HSE06+D3(BJ) gives CS14 in No. 166 a volume of the unit cell (hexagonal axes) of 1115 Å³ and a number of atoms in the cell of 45.